- Li2Ca6Zn (space group Fmmm), (001) surface: DFT (r2SCAN) γ<sub>surf</sub> 0.50 J/m²
- tetragonal Gd1 In1 Rh2 (space group No. 123): DFT (r2SCAN) unscreened Drude plasma energy 2.79 eV, lowest bare plasma energy over all polarisations 2.63 eV, lowest volume plasmon energy E<sub>p</sub> 12.59 eV, onset of interband transitions 0.39 eV, quasi-static Q<sub>LSPR</sub> (−ε<sub>1</sub>/ε<sub>2</sub>) at 633 nm 0.00, fraction of incident sunlight absorbed by an opaque specimen 44 %
- orthorhombic Fr1 Gd1 Hg1 S3 (space group No. 63): r²SCAN+rVV10 shifted to the HSE06 gap long-wavelength limit of the optical refractive index n<sub>∞</sub> 2.30, optical dielectric constant 5.31, index of refraction at 589 nm 2.43, birefringence Δn at long wavelengths 0.179, Δn(589 nm) 0.222, Abbe's number 12
- triclinic Ba1 Br4 (space group No. 2): r²SCAN+rVV10 effective hole mass along a direction 4 degrees from the crystallographic b axis 0.83 mₑ, hole effective mass along a direction 24° from [10−1] 2.4 mₑ, hole effective mass along a direction 23° from [101] 8.8 mₑ
- Hf3TiIn (space group Cmcm), (001) surface, 4.4 Å film: DFT (PBEsol) γ<sub>surf</sub> 1.67 J/m²
- Mg2InMoO6 (space group P1), at 600 K: r²SCAN+U cutoff frequency for 50% of the phonon heat transport in 100 nm grains 80 1/cm, cutoff frequency for 90% of the phonon heat transport in 100 nm grains 253 1/cm
- monoclinic C<sub>12</sub>H<sub>10</sub>Br<sub>2</sub>N<sub>2</sub> (space group No. 14): r²SCAN+rVV10 elastic tensor component C<sub>11</sub> 38.9 GPa, elastic tensor component C<sub>12</sub> 5.8 GPa, elastic tensor component C<sub>13</sub> 9.2 GPa, elastic tensor component C<sub>22</sub> 15.7 GPa, elastic tensor component C<sub>23</sub> 11.1 GPa, elastic tensor component C<sub>33</sub> 18.2 GPa
- Sc6Zr2O (space group C2/m): DFT (r2SCAN) crystal density 4.05 g/cm3, signed distance to the hull of all other phases (positive above) 60 meV atom⁻¹, E<sub>coh</sub> 4.92 eV per atom, N(E<sub>F</sub>) 1.09 per eV per atom
- rhombohedral Na1 O12 Pu3 Rb2 (space group No. 166): DFT (r2SCAN) energy above the hull (EAH) 58 meV atom⁻¹, E<sub>coh</sub> 4.92 eV per atom, crystal density 5.85 g/cm3, energy of formation including the spin-orbit interaction -2.432 eV per atom
- tetragonal Ni1 Pd1 Rh4 (space group No. 123): DFT (r2SCAN) Curie temperature T<sub>C</sub> 365 K, mean-field estimate of the ordering temperature 609 K, paramagnetic Curie temperature θ<sub>p</sub> 504 K, spin wave (SW) bandwidth W<sub>SW</sub> 681 meV
- Ni<sub>54</sub>Ti<sub>27</sub>Hf<sub>19</sub> amorphous alloy: DFT (r2SCAN) (remark: a learned potential made the glass) volumetric mass density 9.21 g/cm3
- NaInSi<sub>2</sub>O<sub>6</sub> pyroxene(001) slab, 10.3 Å film: DFT (PBEsol) E<sub>vac</sub> − E<sub>VBM</sub> 5.84 eV
- trigonal Au2 Ga2 Sn1 (space group No. 156): PET-MAD-S 1.6 (machine-learned potential) lowest zone-center optical phonon frequency (negative if imaginary) 60.24 1/cm
- trigonal Ca1 Mg2 S3 (space group No. 164): DFT (r2SCAN) wavenumber ν̃ of the most intense IR line 240 1/cm, integrated IR intensity (strongest peak) 1629 km/mol, total infrared intensity 3192 km/mol, frequency of the highest polar LO mode 387 1/cm
- tetragonal La1 Ni2 Zr1 (space group No. 123): DFT (r2SCAN) ρ × λ (worst axis) 14.1 ×10⁻¹⁶ Ω m²
- tetragonal Cu1 Ga1 Hg2 S4 (space group No. 82): DFT (r2SCAN) shear elastic modulus 24.0 GPa, elastic modulus 64.6 GPa, Poisson coefficient 0.35, crystal density 6.26 g/cm3, bulk modulus (K) 69.9 GPa, universal anisotropy index (5G_V/G<sub>R</sub> + K<sub>V</sub>/K<sub>R</sub> − 6) 1.0
- WPd2 (space group Immm): DFT (r2SCAN) average W Bader charge 0.90 e, average Pd Bader charge -0.45 e
- triclinic Li1 Na3 O5 Tc1 (space group No. 2): r²SCAN shifted to the HSE06 gap calculated offset of the absorption onset above the band gap 0.03 eV, direct absorption edge (α = 10 μm⁻¹) 1.92 eV, ideal solar cell efficiency η (thickness L = 0.5 μm, direct absorption) 20.5 %
- Mg3TeSe2 (space group Cc), holes: r²SCAN+SOC peak τ-scaled power factor σS²/τ at 300 K 9.4 ×10¹⁰ W/(m K² s), peak τ-scaled power factor σS²/τ at 600 K 17 ×10¹⁰ W/(m K² s), peak τ-scaled power factor σS²/τ at 900 K 20 ×10¹⁰ W/(m K² s)
- triclinic Ag2 Ba8 Sn1 (space group No. 1): DFT (r2SCAN) average Ba Bader charge 0.68 e, average Ag Bader charge -1.63 e, average Sn Bader charge -2.15 e
- C9H4Br3N (space group P21/c): r²SCAN+rVV10 NN C–H separation 1.08 angstrom, NN C–N separation 1.31 angstrom, C–C nearest-neighbor distance 1.37 angstrom, NN C–Br separation 1.89 angstrom
- BaNiCuAs2 (space group I-4m2): DFT (r2SCAN) shear elastic modulus 31.6 GPa, elastic modulus 81.6 GPa, Poisson coefficient 0.29, crystal density 6.65 g/cm3, bulk modulus (K) 64.2 GPa, universal anisotropy index (5G_V/G<sub>R</sub> + K<sub>V</sub>/K<sub>R</sub> − 6) 1.1
- tetragonal Co4 Mg1 Sc5 (space group No. 123): DFT (r2SCAN) CIELAB lightness L* 74, a* 0.00, CIE b* -5, CIELAB chroma C* 5
- AuH4WNS4 (space group I-4): vdW-DF2 lowest zone-center optical phonon frequency (negative if imaginary) -197.1 1/cm